Calculated properties

[r²SCAN + spin-orbit coupling] α-K₂Hg₃Sn₂S₈: valence spin splitting = 0.00 meV, valence spin splitting coefficient α = 0.14 eV Å, conduction spin splitting = 0.00 meV
[r²SCAN + spin-orbit coupling] C₁₀H₆Cl₄O₂P₂ (P2₁): valence spin splitting = 0.00 meV, conduction spin splitting = 0.00 meV